Simulation summary

DFT-LDA run on BaCuSn in P-6m2, #187, cobalt replacing copper (Co_Cu), substituted fraction x = 1/8 (remark: doubtful: it includes the strain energy of another functional's geometry) finished: ΔE_sub = 0.84 eV
r2SCAN meta-GGA run on Pb2CdSnSe4 in R3m, #160 (remark: without LO-TO splitting) finished: ω_max(Γ) = 160 cm-1
r2SCAN meta-GGA run on MnPt8Zn2 in C2/m, #12 finished: zz component of the Mn electric-field-gradient tensor in its principal axis system = -0.95 ×10²¹ V/m², Mn quadrupolar asymmetry parameter ηQ = 0.92, unsigned quadrupole coupling constant (QCC) of Mn = 7.59 MHz, Mn NQR frequency ν_NQR (highest line) = 2.03 MHz, zz component of the Zn electric-field-gradient tensor in its principal axis system = -2.32 ×10²¹ V/m², Zn quadrupolar asymmetry parameter ηQ = 0.09
G₀W₀@r2SCAN run on Ca2V3O8 in C2/m, start: r²SCAN finished: CBM spin splitting (G0W0, r²SCAN starting point) = 0.56 eV, spin splitting ΔE_VBM (G₀W₀/r²SCAN) = 2.63 eV